DFT results

Task: estimate the r²SCAN result for Y3CH [C2/m, monoclinic].
Answer: bulk modulus B 60 GPa

Q: What does r2SCAN+rVV10 give for Cu6Zn3As4S12 [P1, triclinic]?
A: The bulk modulus B is 72 GPa.

Q: What does r²SCAN give for LiSiON [Pca21, orthorhombic]?
A: The bulk modulus B is 112 GPa.

Task: estimate the r²SCAN result for Hf3ZrP4 [P3m1].
Answer: bulk modulus B 150 GPa

Task: estimate the r2SCAN+rVV10 result for Pb3YbSn2S8 [P1, triclinic].
Answer: bulk modulus B 32 GPa

Q: What does GGA-PBEsol give for SnP [I4mm]?
A: The bulk modulus B is 68 GPa.

Q: What does r²SCAN give for YScCu3 [Cmcm, orthorhombic]?
A: The bulk modulus B is 88 GPa.

Q: What does HSE06+D3(BJ) give for Ga6Se5S [Cm, monoclinic]?
A: The bulk modulus B is 38 GPa.

Q: What does r²SCAN give for Ag2CdSiTe4 [I-42m, tetragonal]?
A: The bulk modulus B is 45 GPa.

Q: What does r²SCAN give for Cu7Zn [Fm-3m, cubic]?
A: The bulk modulus B is 156 GPa.

Task: estimate the GGA-PBEsol result for SrGaScS4 [P4/nbm, tetragonal].
Answer: bulk modulus B 37 GPa

Task: estimate the MACE-MPA-0 (machine-learned potential) result for Hf4SbC2As [P-6m2, hexagonal].
Answer: bulk modulus B 167 GPa

Q: What does r²SCAN give for AgIn2Ga [Amm2]?
A: The bulk modulus B is 52 GPa.

Task: estimate the r²SCAN result for Ti2GaC MAX phase [P63/mmc].
Answer: bulk modulus B 151 GPa

Task: estimate the AM05 result for Hf3MnO [Pm-3m, cubic].
Answer: bulk modulus B 156 GPa

Task: estimate the r2SCAN+rVV10 result for RbKS [Pnma, orthorhombic].
Answer: bulk modulus B 22 GPa